Ba3NbAs3O (Pnma) by DFT-r2SCAN => ρ 4.81 g/cm^3, ΔE vs. competing phases -80 meV per atom, cohesive energy 4.69 eV/atom